{"formula": "W5V3", "sg": "No. 65", "xc": "v2-sregTM", "remark": "doubtful", "extinction coefficient at 589 nm": 3.665}